Within vdW-DF2, CdNiF4 (Cmmm) is found to have a largest atomic spin magnetic moment of 1.698 μ_B.
monoclinic Br2Cl2LiMnNa (Pm) was studied in r2SCANh, where its largest atomic spin magnetic moment equals 4.568 μ_B.
cubic strontium nickel oxide (Sr2NiO4) (Fd-3m) was studied in HSE06, where its largest atomic spin magnetic moment equals 2.063 μ_B.
A neutral missing silicon atom (V(Si)) (site 1 of 2) in rhombohedral Ge7Si4Sn3 (R3) (28-site supercell) was studied in BLYP, where its largest atomic spin magnetic moment equals 0.000 μ_B.
HfAl2Mn3 (P4/mmm) was studied in LDA (VWN) (remark: doubtful: the result may owe much to the strain of another method's geometry), where its largest atomic spin magnetic moment equals 2.441 μ_B.
Within r2SCAN, tetragonal Sc-Mn-Pd compound Sc5MnPd4 (P4/mmm) (magnetic moments reversed on every other (110) plane) (remark: doubtful) is found to have a largest atomic spin magnetic moment of 4.445 μ_B and an energy relative to the FM-initialized state of 29.07 meV per Mn atom.
Within HISS, rhombohedral cobalt chromium tin oxide (CoCr2SnO6) (R3) is found to have a largest atomic spin magnetic moment of 2.684 μ_B.
Within r2SCAN, trigonal O6PbRuTe (P312) ((0001)-plane biaxial strain: +2%) is found to have a largest atomic spin magnetic moment of 1.289 μ_B, an energy difference ΔE with respect to the unstrained lattice of 9.935 meV/atom and a direction-averaged in-plane stress σ_ip (positive for tension) of 5.548 GPa.
Within MVS, the tetragonal AsPU(100) surface (P4/nmm) (3.8 Å slab) is found to have a largest atomic spin magnetic moment of 1.839 μ_B.
monoclinic erbium orthotantalate (ErTaO4) (P2/c) (keeping the ScTaO4 lattice) was studied in PBEsol, where its largest atomic spin magnetic moment equals 2.877 μ_B.